Calculated properties

r2SCAN run on Ga₅CuS₈ (P4̄2m, No. 111) finished: one-dimensional rms displacement of Cu atoms at 298 K = 0.124 Å, one-dimensional rms displacement of Ga atoms at 298 K = 0.093 Å, one-dimensional rms displacement of S atoms at 298 K = 0.094 Å
r2SCAN+rVV10 run on MgCa₂Sb₂ (Cmc2₁, No. 36) finished: one-dimensional rms displacement of Ca atoms at 298 K = 0.132 Å, one-dimensional rms displacement of Mg atoms at 298 K = 0.116 Å, one-dimensional rms displacement of Sb atoms at 298 K = 0.114 Å
r2SCAN run on RuRhCaO₆ (P3̄1c, No. 163) finished: one-dimensional rms displacement of Ca atoms at 298 K = 0.093 Å, one-dimensional rms displacement of Rh atoms at 298 K = 0.077 Å, one-dimensional rms displacement of Ru atoms at 298 K = 0.076 Å, one-dimensional rms displacement of O atoms at 298 K = 0.095 Å
r2SCAN+rVV10 run on Al₂MnTe₄ (I4̄2m, No. 121) finished: one-dimensional rms displacement of Mn atoms at 298 K = 0.129 Å, one-dimensional rms displacement of Al atoms at 298 K = 0.117 Å, one-dimensional rms displacement of Te atoms at 298 K = 0.116 Å
r2SCAN run on Co₂TaB₄ (Immm, No. 71) finished: one-dimensional rms displacement of Ta atoms at 298 K = 0.041 Å, one-dimensional rms displacement of Co atoms at 298 K = 0.054 Å, one-dimensional rms displacement of B atoms at 298 K = 0.060 Å
r2SCAN+rVV10 run on BaSrMgSbP (Cmc21) finished: one-dimensional rms displacement of Ba atoms at 298 K = 0.111 Å, one-dimensional rms displacement of Sr atoms at 298 K = 0.103 Å, one-dimensional rms displacement of Mg atoms at 298 K = 0.106 Å, one-dimensional rms displacement of Sb atoms at 298 K = 0.097 Å, one-dimensional rms displacement of P atoms at 298 K = 0.103 Å
r2SCAN run on K₃SiNO₃F₆ (P6₃/mmc, No. 194) finished: one-dimensional rms displacement of K atoms at 298 K = 0.146 Å, one-dimensional rms displacement of Si atoms at 298 K = 0.115 Å, one-dimensional rms displacement of N atoms at 298 K = 0.126 Å, one-dimensional rms displacement of O atoms at 298 K = 0.146 Å, one-dimensional rms displacement of F atoms at 298 K = 0.163 Å
r2SCAN run on Mo₃FeS₄ (P1̄, No. 2) finished: one-dimensional rms displacement of Fe atoms at 298 K = 0.118 Å, one-dimensional rms displacement of Mo atoms at 298 K = 0.060 Å, one-dimensional rms displacement of S atoms at 298 K = 0.076 Å
r2SCAN run on InAsO4 (I41/amd) finished: one-dimensional rms displacement of In atoms at 298 K = 0.068 Å, one-dimensional rms displacement of As atoms at 298 K = 0.065 Å, one-dimensional rms displacement of O atoms at 298 K = 0.095 Å
r2SCAN+rVV10 run on CuK₃S₂ (R3̄c, No. 167) finished: one-dimensional rms displacement of K atoms at 298 K = 0.161 Å, one-dimensional rms displacement of Cu atoms at 298 K = 0.143 Å, one-dimensional rms displacement of S atoms at 298 K = 0.149 Å
r2SCAN run on lacroixite (NaAlPO₄F) finished: one-dimensional rms displacement of Na atoms at 298 K = 0.123 Å, one-dimensional rms displacement of Al atoms at 298 K = 0.062 Å, one-dimensional rms displacement of P atoms at 298 K = 0.057 Å, one-dimensional rms displacement of O atoms at 298 K = 0.076 Å, one-dimensional rms displacement of F atoms at 298 K = 0.078 Å
r2SCAN run on spodiosite-type Ca₂PO₄Cl finished: one-dimensional rms displacement of Ca atoms at 298 K = 0.086 Å, one-dimensional rms displacement of P atoms at 298 K = 0.068 Å, one-dimensional rms displacement of O atoms at 298 K = 0.091 Å, one-dimensional rms displacement of Cl atoms at 298 K = 0.120 Å
r2SCAN run on Ti6Al2C (Fm-3m) finished: one-dimensional rms displacement of Ti atoms at 298 K = 0.083 Å, one-dimensional rms displacement of Al atoms at 298 K = 0.081 Å, one-dimensional rms displacement of C atoms at 298 K = 0.080 Å
r2SCAN run on AgInCr4Se8 (F-43m) finished: one-dimensional rms displacement of Ag atoms at 298 K = 0.116 Å, one-dimensional rms displacement of In atoms at 298 K = 0.092 Å, one-dimensional rms displacement of Cr atoms at 298 K = 0.087 Å, one-dimensional rms displacement of Se atoms at 298 K = 0.089 Å
r2SCAN run on Lu₂GeO₅ (C2/c, No. 15) finished: one-dimensional rms displacement of Lu atoms at 298 K = 0.070 Å, one-dimensional rms displacement of Ge atoms at 298 K = 0.065 Å, one-dimensional rms displacement of O atoms at 298 K = 0.092 Å
r2SCAN run on Ba3MgPt2O9 (P63/mmc) finished: one-dimensional rms displacement of Ba atoms at 298 K = 0.088 Å, one-dimensional rms displacement of Mg atoms at 298 K = 0.075 Å, one-dimensional rms displacement of Pt atoms at 298 K = 0.063 Å, one-dimensional rms displacement of O atoms at 298 K = 0.095 Å
r2SCAN run on SrLi₄N₂ (I4₁/amd, No. 141) finished: one-dimensional rms displacement of Li atoms at 298 K = 0.117 Å, one-dimensional rms displacement of Sr atoms at 298 K = 0.093 Å, one-dimensional rms displacement of N atoms at 298 K = 0.095 Å
r2SCAN run on SrIn2O4 (Pnma) finished: one-dimensional rms displacement of Sr atoms at 298 K = 0.073 Å, one-dimensional rms displacement of In atoms at 298 K = 0.063 Å, one-dimensional rms displacement of O atoms at 298 K = 0.076 Å
r2SCAN+U run on CaFe₂P₄O₁₄ (P1̄, No. 2) finished: one-dimensional rms displacement of Ca atoms at 298 K = 0.118 Å, one-dimensional rms displacement of Fe atoms at 298 K = 0.074 Å, one-dimensional rms displacement of P atoms at 298 K = 0.071 Å, one-dimensional rms displacement of O atoms at 298 K = 0.097 Å
r2SCAN run on half-Heusler MgCuSb (F-43m) finished: one-dimensional rms displacement of Mg atoms at 298 K = 0.105 Å, one-dimensional rms displacement of Cu atoms at 298 K = 0.096 Å, one-dimensional rms displacement of Sb atoms at 298 K = 0.079 Å
r2SCAN+U run on Fe2BP3O12 (P63/m) finished: one-dimensional rms displacement of Fe atoms at 298 K = 0.076 Å, one-dimensional rms displacement of B atoms at 298 K = 0.076 Å, one-dimensional rms displacement of P atoms at 298 K = 0.068 Å, one-dimensional rms displacement of O atoms at 298 K = 0.095 Å
r2SCAN run on Al2CTe (I-42d) finished: one-dimensional rms displacement of Al atoms at 298 K = 0.079 Å, one-dimensional rms displacement of C atoms at 298 K = 0.074 Å, one-dimensional rms displacement of Te atoms at 298 K = 0.075 Å
r2SCAN+rVV10 run on NiTe (R-3m) finished: one-dimensional rms displacement of Ni atoms at 298 K = 0.100 Å, one-dimensional rms displacement of Te atoms at 298 K = 0.100 Å
r2SCAN run on GaReSi (P4/nmm, No. 129) finished: one-dimensional rms displacement of Re atoms at 298 K = 0.045 Å, one-dimensional rms displacement of Ga atoms at 298 K = 0.065 Å, one-dimensional rms displacement of Si atoms at 298 K = 0.057 Å
r2SCAN run on KLuP2O7 (P21/c) finished: one-dimensional rms displacement of K atoms at 298 K = 0.176 Å, one-dimensional rms displacement of Lu atoms at 298 K = 0.084 Å, one-dimensional rms displacement of P atoms at 298 K = 0.091 Å, one-dimensional rms displacement of O atoms at 298 K = 0.127 Å
r2SCAN+U run on Pt₃CoO₆ (Cmmm, No. 65) finished: one-dimensional rms displacement of Co atoms at 298 K = 0.081 Å, one-dimensional rms displacement of Pt atoms at 298 K = 0.050 Å, one-dimensional rms displacement of O atoms at 298 K = 0.066 Å
r2SCAN run on SnHg₂SiP₄ (I4̄, No. 82) finished: one-dimensional rms displacement of Hg atoms at 298 K = 0.134 Å, one-dimensional rms displacement of Sn atoms at 298 K = 0.092 Å, one-dimensional rms displacement of Si atoms at 298 K = 0.086 Å, one-dimensional rms displacement of P atoms at 298 K = 0.095 Å